Computed values

With r²SCAN+rVV10, we obtain for tetragonal barium chromate (space group I-42m) a unit cell volume (Z = 2) of 205.1 Å³ and a volume per atom of 17.09 Å³.

With HSE06+D3, we obtain for orthorhombic Ti2I5Br (space group Amm2) a volume of the conventional unit cell of 582.2 Å³ and a number of atoms in the cell of 16.